r2SCAN+rVV10 predicts that ZrAs2Se5 (C2/m) has a net moment of 0.00 μB per atom.

DFT (r2SCAN) gives Sc5Sn4 (P63/mcm) a net moment of 0.00 μB per atom.

DFT (r2SCAN) gives SrTm2O4 (Pnma) (remark: 4f moments left out) a net moment of 0.00 μB per atom.

DFT (r2SCAN) gives AgCuCdGaS4 (I-4) (remark: the magnetic order is undecided) a net moment of 0.09 μB per atom.

DFT (r2SCAN) predicts that sodium orthoplumbate (Cmcm) has a net moment of 0.00 μB per atom.

rev-vdW-DF2 predicts that A15 Nb3Au has a net moment of 0.00 μB per atom.

DFT (LDA) predicts that AcSn3 (Pm-3m) has a net moment of 0.00 μB per atom.

r2SCAN+rVV10 gives Rb3FeS3 (P21/c) a net moment of 0.00 μB per atom.